Computed values

## tetragonal Ba2RhH5 (space group I4mm, tetragonal)
r2SCAN results
density ρ: 4.90 g/cc
atomization energy per atom: 3.29 eV atom⁻¹

## tetragonal Li3Rh3In2 (space group I-42d, tetragonal), NSP calculation
r2SCAN results
density ρ: 7.74 g/cc
atomization energy per atom: 3.64 eV atom⁻¹
total density of states (TDOS) at E_F: 0.28 per eV per atom

## monoclinic BaRuOsO6 (space group P2/m, monoclinic)
r2SCAN results
density ρ: 6.42 g/cc
formation energy with respect to competing phases: 7 meV/atom
atomization energy per atom: 5.40 eV atom⁻¹

## tetragonal HfBe12 (space group I4/mmm, tetragonal)
r2SCAN results
density ρ: 4.10 g/cc
formation energy with respect to competing phases: 29 meV/atom
atomization energy per atom: 4.16 eV atom⁻¹
total density of states (TDOS) at E_F: 0.19 per eV per atom

## monoclinic NiHfS2 (space group P21/m, monoclinic)
r2SCAN results
density ρ: 7.41 g/cc
atomization energy per atom: 5.52 eV atom⁻¹

## tetragonal Eu3Ga2O7 (space group I4/mmm, tetragonal)
r2SCAN results
density ρ: 8.09 g/cc
atomization energy per atom: 5.43 eV atom⁻¹
total density of states (TDOS) at E_F: 0.98 per eV per atom

## NbCrGe (space group P-62m)
r2SCAN results
density ρ: 7.75 g/cc
atomization energy per atom: 4.90 eV atom⁻¹
total density of states (TDOS) at E_F: 0.76 per eV per atom

## tetragonal Sm2Ir2Cd (space group P4/mbm, tetragonal)
r2SCAN results
density ρ: 11.91 g/cc
formation energy with respect to competing phases: 101 meV/atom
total density of states (TDOS) at E_F: 0.63 per eV per atom

## tetragonal Ag2Cu2O3 (space group I41/amd, tetragonal)
r2SCAN results
density ρ: 7.03 g/cc
formation energy with respect to competing phases: 8 meV/atom
atomization energy per atom: 3.66 eV atom⁻¹

## rhombohedral Ba2PCl (space group R-3m, rhombohedral)
PBE results
density ρ: 3.94 g/cc
formation energy with respect to competing phases: -58 meV/atom
atomization energy per atom: 3.89 eV atom⁻¹
measured: density = 4.01 g/cm³ (anti-α-NaFeO2 type)

## monoclinic BaLaCuO4 (space group C2/m, monoclinic)
r2SCAN results
density ρ: 6.86 g/cc
formation energy with respect to competing phases: 3 meV/atom
atomization energy per atom: 5.48 eV atom⁻¹

## GaSb, [001] axis strained uniaxially by -2%
PBEsol results
density ρ: 5.627 g/cc
⟨d_NN⟩: 2.638 Å
minimum first-shell coordination distance d_min of Ga: 2.638 Å
maximum first-shell Ga–neighbour separation r_max: 2.638 Å
average Poisson strain: 0.597 %
measured: unstrained GaSb (zincblende, F-43m): density = 5.614 g/cm³

## trigonal PbB2O3F2 (space group P31m, trigonal)
r2SCAN+rVV10 results
density ρ: 6.40 g/cc
formation energy with respect to competing phases: -22 meV/atom
atomization energy per atom: 5.89 eV atom⁻¹

## BaTe2 (space group I4/mcm)
r2SCAN results
density ρ: 5.49 g/cc
formation energy with respect to competing phases: -16 meV/atom
atomization energy per atom: 3.62 eV atom⁻¹

## Cs2PbBrF5 (space group Cm)
r2SCAN+rVV10 results
density ρ: 5.02 g/cc
formation energy with respect to competing phases: 64 meV/atom
atomization energy per atom: 3.59 eV atom⁻¹

## cubic Rb2TlLuF6 (space group Fm-3m, cubic)
r2SCAN results
density ρ: 5.19 g/cc
formation energy with respect to competing phases: 71 meV/atom
atomization energy per atom: 4.59 eV atom⁻¹

## tetragonal Li4GdLuIn2 (space group P4/mmm, tetragonal)
r2SCAN results
density ρ: 6.19 g/cc
formation energy with respect to competing phases: 8 meV/atom
atomization energy per atom: 2.76 eV atom⁻¹
total density of states (TDOS) at E_F: 0.13 per eV per atom

## hexagonal Sr2In (space group P63/mmc, hexagonal)
r2SCAN results
density ρ: 4.20 g/cc
formation energy with respect to competing phases: 47 meV/atom
total density of states (TDOS) at E_F: 0.83 per eV per atom

## ZrNi3Be2 (space group P-62m)
r2SCAN results
density ρ: 6.77 g/cc
formation energy with respect to competing phases: 90 meV/atom
atomization energy per atom: 4.91 eV atom⁻¹
total density of states (TDOS) at E_F: 0.58 per eV per atom

## orthorhombic NaB3O5 (space group C2221, orthorhombic), NSP calculation
r2SCAN+rVV10 results
density ρ: 2.66 g/cc
atomization energy per atom: 6.37 eV atom⁻¹
measured: (Na2O)0.25(B2O3)0.75 (alloy, amorphous): density = 2.266 g/cm³ (annealed glass, batch composition, Archimedes in kerosene)

## orthorhombic BaInO2F (space group Pmma, orthorhombic)
r2SCAN results
density ρ: 6.56 g/cc
formation energy with respect to competing phases: 74 meV/atom
atomization energy per atom: 4.90 eV atom⁻¹

## monoclinic MgNb2N4 (space group Cc, monoclinic)
r2SCAN results
density ρ: 5.09 g/cc
atomization energy per atom: 5.95 eV atom⁻¹

## CuMg2O2Cl2 (space group I4/mmm)
r2SCAN+rVV10 results
density ρ: 3.41 g/cc
formation energy with respect to competing phases: 373 meV/atom
atomization energy per atom: 4.00 eV atom⁻¹

## monoclinic Ba2Au(PO4)2 (space group C2/m, monoclinic)
r2SCAN results
density ρ: 5.05 g/cc
formation energy with respect to competing phases: 38 meV/atom
atomization energy per atom: 5.38 eV atom⁻¹

## hexagonal CeCuSi (space group P63/mmc, hexagonal)
PBE results
density ρ: 6.43 g/cc
formation energy with respect to competing phases: -58 meV/atom
atomization energy per atom: 4.72 eV atom⁻¹
total density of states (TDOS) at E_F: 1.26 per eV per atom

## orthorhombic PtAlSi (space group Pnma, orthorhombic)
r2SCAN results
density ρ: 8.88 g/cc
atomization energy per atom: 5.14 eV atom⁻¹
total density of states (TDOS) at E_F: 0.29 per eV per atom

## ScNi2Si3 (space group I4/mmm)
PBE results
density ρ: 4.77 g/cc
formation energy with respect to competing phases: 12 meV/atom
atomization energy per atom: 5.22 eV atom⁻¹
total density of states (TDOS) at E_F: 0.51 per eV per atom

## monoclinic Rb2Tl8S5 (space group C2/m, monoclinic)
r2SCAN+rVV10 results
density ρ: 6.88 g/cc
formation energy with respect to competing phases: 29 meV/atom
atomization energy per atom: 2.97 eV atom⁻¹

## Re4B3 (space group Pnma)
r2SCAN results
density ρ: 16.91 g/cc
atomization energy per atom: 6.97 eV atom⁻¹
total density of states (TDOS) at E_F: 0.549 per eV per atom

## tetragonal CuPH (space group P4/nmm, tetragonal)
PBEsol results
density ρ: 4.04 g/cc
total density of states (TDOS) at E_F: 0.26 per eV per atom

## tetragonal Y2Ni2Ga7Ge (space group I4mm, tetragonal)
r2SCAN results
density ρ: 6.85 g/cc
formation energy with respect to competing phases: 16 meV/atom
atomization energy per atom: 3.99 eV atom⁻¹
total density of states (TDOS) at E_F: 0.31 per eV per atom

## Rb2HfF6 (space group P-3m1)
r2SCAN results
density ρ: 4.99 g/cc
formation energy with respect to competing phases: -21 meV/atom
atomization energy per atom: 5.16 eV atom⁻¹